Computed values

formula  symmetry  theory  remark  result
P  P2/m  r2SCAN+rVV10  -  conventional cell volume 80.50 Å³; number of atoms in the cell 4
PrAuPb  P6₃mc  optPBE-vdW  -  unit cell volume 163.7 Å³; number of formula units Z 2
CsKLi2Cl4  Cmmm  r²SCAN  -  unit-cell volume 477.1 Å³; number of formula units Z 2
BaPdAs  P-6m2  r²SCAN  -  cell volume 78.63 Å³; number of formula units Z 1
GaB₃N₂P₂  Cm  GGA-PBEsol  -  unit cell volume 351.0 Å³; number of formula units Z 4; volume per atom 10.97 Å³
Pt₄AgCu₅  Pmmm  GGA-PBEsol  -  unit-cell volume (10 atoms) 134.1 Å³; volume per atom 13.41 Å³
B2 ZnAu  -  GGA-PBEsol  -  cell volume V 30.66 Å³; number of formula units Z 1; volume per atom 15.33 Å³
CaCd₂P₂  P-3m1  GGA-PBEsol  -  unit cell volume (Z = 1) 108.5 Å³
CaTi₅Ag  Cmc2₁  r²SCAN  -  volume of the unit cell 2787 Å³; number of atoms in the cell 140
AuAlS₂  P2/c  WC  -  unit cell volume 148.6 Å³; number of formula units Z 2; volume per atom 18.57 Å³
VBiO₃  Pm-3m  DFT-LDA  not the ground state; doubtful  unit cell volume (Z = 1) 56.08 Å³
CoCuSn₂  P-3m1  vdW-DF  -  cell volume V 77.68 Å³; number of formula units Z 1
thiospinel FeCr₂S₄  -  DFT-LDA  -  cell volume 860.2 Å³; number of formula units Z 8; volume per atom 15.36 Å³
zabuyelite (Li₂CO₃)  -  B3LYP  -  volume of the unit cell (Z = 4) 237.8 Å³
ordered Ba₀.₅Sr₀.₅Zr₀.₅Ti₀.₅O₃  F-43m  rigid-ion Morse (force field)  -  unit cell volume (40 atoms) 537.4 Å³
Nd₂Th₂Si₃S  P4/mmm  r2SCAN+rVV10  -  unit-cell volume (8 atoms) 212.8 Å³; volume per atom 26.60 Å³
CSiO₄  P6₃  PET-OMat-S (machine-learned potential)  -  conventional cell volume 141.7 Å³; number of atoms in the cell 12
TiPt3S4Se4  P2/m  rVV10  -  unit-cell volume (12 atoms) 251.0 Å³
Ca₁₅Ti₁₅Ru₂O₄₈  P1  r²SCAN  -  cell volume (Z = 1) 892.0 Å³
CaZnGe2O6  R-3  HSE  -  volume of the unit cell (hexagonal axes) 370.9 Å³; number of formula units Z 3
Ag₅Si₂  P-1  GGA-PBEsol  -  unit cell volume 112.5 Å³; number of atoms in the cell 7
La₃Rh₄Ge₄  Immm  r²SCAN  -  unit-cell volume (22 atoms) 451.0 Å³
Dy₂S₃  Pnma  r2SCAN0  -  unit-cell volume (20 atoms) 426.6 Å³; volume per atom 21.33 Å³
Zn₂Al₂N₂SO  Pm  MS1  -  volume of the conventional unit cell 104.2 Å³; number of atoms in the cell 8
TlUO₂(HSeO₃)(SeO₃)  P2₁/c  r²SCAN  -  unit cell volume 861.1 Å³; number of atoms in the cell 52
Zr₃C₂N  P-3m1  r²SCAN  -  unit cell volume 76.56 Å³; number of atoms in the cell 6; volume per atom 12.76 Å³
Ti4Si3O  Cmmm  r²SCAN  -  cell volume V 236.5 Å³; number of formula units Z 2
EuCd₂Sb₂  P-3m1  GGA-PBE  -  unit cell volume (5 atoms) 151.4 Å³
Ta₁₀Te₅Se₁₃  Cm  r2SCAN+rVV10  -  unit cell volume 1255 Å³; number of formula units Z 2; volume per atom 22.41 Å³
TiIrCoAl  F-43m  r²SCAN  -  unit cell volume 215.4 Å³; number of formula units Z 4
In₃AlPAs₃  Pmm2  PET-OMat-S (machine-learned potential)  -  cell volume 217.1 Å³; number of formula units Z 1
Rb3ScCl6  Fm-3m  r²SCAN  -  conventional cell volume 1357 Å³; number of formula units Z 4; volume per atom 33.93 Å³